First-principles data

Crystal	Symmetry	Method	Bulk modulus [GPa]
Ag1 F14 Fe4	P$\bar{1}$, No. 2	r2SCAN+U	21
La2 Ni1 O6 Zn1	R$\bar{3}$, No. 148	r2SCAN+U	175